Computed values

Calculations on orthorhombic La3GaSn6 intermetallic (Cmmm) with DFT-r2SCAN yield a plasma frequency of 3.80 eV, a rms Fermi velocity of 5.17 ×10⁵ m/s, a resistivity times mean free path of 19.8 ×10⁻¹⁶ Ω m², a lowest plasma frequency of 2.72 eV, a highest plasma frequency of 4.42 eV and a resistivity times mean free path along best axis of 15.0 ×10⁻¹⁶ Ω m².
With DFT-r2SCAN, we obtain for tetragonal MgPdCu2 intermetallic (P4/mmm) a plasma frequency of 6.29 eV, a rms Fermi velocity of 10.2 ×10⁵ m/s, a resistivity times mean free path of 13.2 ×10⁻¹⁶ Ω m², a lowest plasma frequency of 4.98 eV, a highest plasma frequency of 6.85 eV and a resistivity times mean free path along best axis of 11.4 ×10⁻¹⁶ Ω m².
With DFT-r2SCAN, we obtain for Zn4InSn (F-43m) a plasma frequency of 10.38 eV, a rms Fermi velocity of 14.6 ×10⁵ m/s and a resistivity times mean free path of 6.83 ×10⁻¹⁶ Ω m².
Calculations on monoclinic ScCu2Au8 intermetallic (C2/m) with DFT-r2SCAN yield a plasma frequency of 4.88 eV, a rms Fermi velocity of 7.38 ×10⁵ m/s, a resistivity times mean free path of 16.2 ×10⁻¹⁶ Ω m², a lowest plasma frequency of 4.61 eV, a highest plasma frequency of 5.15 eV and a resistivity times mean free path along best axis of 14.6 ×10⁻¹⁶ Ω m².
With DFT-r2SCAN, we obtain for trigonal YAu2ZnAl2 intermetallic (P-3m1) a plasma frequency of 5.92 eV, a rms Fermi velocity of 7.74 ×10⁵ m/s, a resistivity times mean free path of 11.3 ×10⁻¹⁶ Ω m², a lowest plasma frequency of 4.85 eV, a highest plasma frequency of 6.39 eV and a resistivity times mean free path along best axis of 10.0 ×10⁻¹⁶ Ω m².
With DFT-r2SCAN, we obtain for monoclinic chromium vanadium telluride CrV2Te4 (C2/m) a plasma frequency of 1.61 eV, a rms Fermi velocity of 2.58 ×10⁵ m/s, a resistivity times mean free path of 52.1 ×10⁻¹⁶ Ω m², a lowest plasma frequency of 1.33 eV, a highest plasma frequency of 1.84 eV and a resistivity times mean free path along best axis of 43.9 ×10⁻¹⁶ Ω m².
Calculations on HfTcCoSn (F-43m) with DFT-r2SCAN yield a plasma frequency of 0.33 eV and a rms Fermi velocity of 2.25 ×10⁵ m/s.
Calculations on orthorhombic Sc2Ni2In intermetallic (Cmmm) with DFT-r2SCAN yield a plasma frequency of 4.55 eV, a rms Fermi velocity of 4.82 ×10⁵ m/s, a resistivity times mean free path of 12.6 ×10⁻¹⁶ Ω m², a lowest plasma frequency of 2.69 eV, a highest plasma frequency of 5.34 eV and a resistivity times mean free path along best axis of 9.36 ×10⁻¹⁶ Ω m².
Calculations on monoclinic La2Zr3Sn4 intermetallic (P2_1/c) with DFT-r2SCAN yield a plasma frequency of 1.78 eV, a rms Fermi velocity of 2.16 ×10⁵ m/s, a resistivity times mean free path of 36.0 ×10⁻¹⁶ Ω m², a lowest plasma frequency of 1.54 eV, a highest plasma frequency of 1.93 eV and a resistivity times mean free path along best axis of 31.6 ×10⁻¹⁶ Ω m².
With DFT-r2SCAN, we obtain for tetragonal Mn2RuIr intermetallic (P4/mmm) a plasma frequency of 5.59 eV, a rms Fermi velocity of 4.80 ×10⁵ m/s, a resistivity times mean free path of 8.32 ×10⁻¹⁶ Ω m², a lowest plasma frequency of 4.47 eV, a highest plasma frequency of 6.07 eV and a resistivity times mean free path along best axis of 7.16 ×10⁻¹⁶ Ω m².
With DFT-r2SCAN, we obtain for orthorhombic Cr2Pd3Pt3 intermetallic (Pmmm) a plasma frequency of 4.75 eV, a rms Fermi velocity of 3.18 ×10⁵ m/s, a resistivity times mean free path of 7.75 ×10⁻¹⁶ Ω m², a lowest plasma frequency of 4.52 eV, a highest plasma frequency of 4.90 eV and a resistivity times mean free path along best axis of 7.27 ×10⁻¹⁶ Ω m².
With DFT-r2SCAN, we obtain for tetragonal YVPd6 intermetallic (P4/mmm) a plasma frequency of 3.23 eV, a rms Fermi velocity of 4.00 ×10⁵ m/s, a resistivity times mean free path of 20.5 ×10⁻¹⁶ Ω m², a lowest plasma frequency of 2.55 eV, a highest plasma frequency of 3.52 eV and a resistivity times mean free path along best axis of 16.6 ×10⁻¹⁶ Ω m².